{"compound": "Al5P2As3", "space_group": "I-4m2", "method": "r2SCAN meta-GGA", "unit-cell volume [Å³]": 438.4, "number of formula units Z": 2}
{"compound": "RbAlSe2", "space_group": "R-3m", "method": "BEEF-vdW", "unit-cell volume (hexagonal axes) [Å³]": 314.2, "number of atoms in the cell": 12}
{"compound": "YSc5N6", "space_group": "P2/m", "method": "PET-MAD-S 1.6 (machine-learned potential)", "unit-cell volume [Å³]": 142.0, "number of atoms in the cell": 12, "volume per atom [Å³]": 11.84}
{"compound": "CoIrGeSi3", "space_group": "R3m", "method": "r2SCAN meta-GGA", "unit-cell volume (hexagonal axes, Z = 3) [Å³]": 258.9}
{"compound": "ordered NaGaS1.5Se0.5", "space_group": "Pm", "method": "GGA-PBE", "unit-cell volume (8 atoms) [Å³]": 182.0, "volume per atom [Å³]": 22.75}
{"compound": "Cs2KNpO5", "space_group": "Immm", "method": "r2SCAN meta-GGA", "unit-cell volume [Å³]": 379.3, "number of atoms in the cell": 18}
{"compound": "TlCu2GaS4", "space_group": "I-42m", "method": "r2SCAN meta-GGA", "unit-cell volume (Z = 2) [Å³]": 325.6}
{"compound": "LaRuCoSi2", "space_group": "I-4m2", "method": "r2SCAN meta-GGA", "unit-cell volume [Å³]": 169.8, "number of formula units Z": 2}
{"compound": "Bi2SSe2", "space_group": "R3m", "method": "r2SCAN+rVV10", "unit-cell volume (hexagonal axes, Z = 3) [Å³]": 420.5, "volume per atom [Å³]": 28.03}
{"compound": "LiY2Zn8In", "space_group": "Pmmm", "method": "PET-MAD-S 1.6 (machine-learned potential)", "unit-cell volume [Å³]": 215.5, "number of atoms in the cell": 12}
{"compound": "C3H2S3", "space_group": "P1", "method": "rev-vdW-DF2", "unit-cell volume [Å³]": 128.5, "number of formula units Z": 1, "volume per atom [Å³]": 16.06}
{"compound": "MgCdHgSe3", "space_group": "P3m1", "method": "GGA-PBEsol", "unit-cell volume [Å³]": 166.8, "number of atoms in the cell": 6, "volume per atom [Å³]": 27.80}
{"compound": "CuGaF6", "space_group": "P42nm", "method": "r2SCAN meta-GGA", "unit-cell volume [Å³]": 181.3, "number of formula units Z": 2}
{"compound": "LaBi", "space_group": "Fm-3m", "method": "GGA-PBEsol", "unit-cell volume [Å³]": 281.6, "number of atoms in the cell": 8}
{"compound": "Sc3FeIn", "space_group": "Pm-3m", "method": "PET-OMat-S (machine-learned potential)", "unit-cell volume (5 atoms) [Å³]": 112.2, "volume per atom [Å³]": 22.43}
{"compound": "RbLuTi2O6", "space_group": "Amm2", "method": "r2SCAN meta-GGA", "unit-cell volume [Å³]": 241.3, "number of atoms in the cell": 20}
{"compound": "Ag3AsS4", "space_group": "I-42m", "method": "r2SCAN meta-GGA", "unit-cell volume (Z = 2) [Å³]": 363.9}
{"compound": "Ag7Cu", "space_group": "Fm-3m", "method": "r2SCAN meta-GGA", "unit-cell volume (32 atoms) [Å³]": 531.8}
{"compound": "SrGe2O5", "space_group": "C2/c", "method": "HSE06 hybrid DFT", "unit-cell volume [Å³]": 385.3, "number of atoms in the cell": 32}
{"compound": "TaRu3Al2", "space_group": "Cmmm", "method": "HSE06 hybrid DFT", "unit-cell volume (12 atoms) [Å³]": 167.8}
{"compound": "Ag3Sn", "space_group": "Pmm2", "method": "r2SCAN meta-GGA", "unit-cell volume [Å³]": 76.20, "number of atoms in the cell": 4}
{"compound": "In2SiO", "space_group": "R-3m", "method": "GGA-PBEsol", "unit-cell volume (hexagonal axes, 24 atoms) [Å³]": 450.7}
{"compound": "Sb9Se4S2", "space_group": "P-1", "method": "GGA-PBEsol", "unit-cell volume [Å³]": 401.9, "number of formula units Z": 1}
{"compound": "PtCd5", "space_group": "Cmmm", "method": "SevenNet-l3i5 (machine-learned potential)", "unit-cell volume (12 atoms) [Å³]": 241.5}